Within r²SCAN+U, the (100) facet of monoclinic FeNbO4 (ferric niobate) (No. 12) (terminated by O over Nb) is found to have a surface formation energy of 1.09 J m-2. Within DFT (r2SCAN), the (10-12) surface of Hf2ZrNi9 (P63/mmc) (no spin) is found to have a surface formation energy of 2.57 J m-2. The (110) facet of tetragonal CsSnBi (No. 115) was studied in DFT (r2SCAN), where its surface formation energy equals 0.16 J m-2. Within DFT (r2SCAN), the (211) facet of cubic RaF2 (radium difluoride) (No. 225) is found to have a surface formation energy of 0.49 J m-2. Within DFT (r2SCAN), the (001) facet of orthorhombic BaGe2O5 (barium digermanate) (No. 64) (terminated by Ba over 2 O) is found to have a surface formation energy of 0.36 J m-2. The (100) facet of chalcopyrite ZnSiSb2 was studied in r²SCAN+rVV10, where its surface formation energy equals 0.76 J m-2. Within r²SCAN+rVV10, the (112) surface of Sn5SbTe4 (I4/mmm) is found to have a surface formation energy of 0.39 J m-2. Within DFT (r2SCAN), the (11-20) facet of C14 TiMn2 is found to have a surface formation energy of 2.05 J m-2. The (10-11) surface of Mg3Sb2 (P-3m1) was studied in r²SCAN+rVV10, where its surface formation energy equals 0.70 J m-2. The (10-17) facet of rhombohedral Hf2Ta2C3 (No. 166) was studied in DFT (r2SCAN), where its surface formation energy equals 2.13 J m-2. Within r²SCAN+rVV10, the (0001) surface of WS2 (P63/mmc) is found to have a surface formation energy of 0.19 J m-2. Within r²SCAN+rVV10, the (110) surface of Cu3SbTe4 (I-42m) is found to have a surface formation energy of 0.43 J m-2. Within DFT (r2SCAN), the (100) facet of orthorhombic Be4BP (No. 62) is found to have a surface formation energy of 1.22 J m-2. The (20-21) facet of hexagonal ScNbGaC (No. 187) was studied in DFT (r2SCAN), where its surface formation energy equals 1.81 J m-2. Within DFT (r2SCAN), the (110) facet of monoclinic WMn8Ni9Al18 (No. 12) is found to have a surface formation energy of 1.90 J m-2. The (101) facet of inverse spinel dizinc stannate (No. 74) (terminated by half a plane of Zn over Zn and 4 O) was studied in DFT (r2SCAN), where its surface formation energy equals 1.18 J m-2. The (101) facet of orthorhombic HoNi5Ga7 (No. 44) (non-spin-polarized) was studied in DFT (r2SCAN), where its surface formation energy equals 1.41 J m-2. The (101) surface of SrPtIn (Pnma) (ending in SrPt over Sr) was studied in DFT (r2SCAN), where its surface formation energy equals 0.69 J m-2. The (0001) facet of rhombohedral nickel subselenide (No. 155) (film 4.7 angstroms in thickness) was studied in DFT (LDA) (remark: doubtful: it includes the strain energy of another functional's geometry), where its surface formation energy equals 1.63 J m-2. Within DFT (r2SCAN), the (0001) facet of trigonal Fe2VS4 (No. 164) is found to have a surface formation energy of 0.04 J m-2. The (21-30) surface of TaW2 (P-3m1) was studied in DFT (r2SCAN), where its surface formation energy equals 3.50 J m-2. The (01-13) facet of trigonal Al2HfS4 (No. 156) was studied in r²SCAN+rVV10 (remark: may be polar), where its surface formation energy equals 0.78 J m-2. Within DFT (r2SCAN), the (100) facet of B1 magnesium selenide (terminated by MgSe over MgSe) is found to have a surface formation energy of 0.40 J m-2. Within DFT (r2SCAN), the (102) facet of tetragonal lead(II) titanate is found to have a surface formation energy of 0.84 J m-2.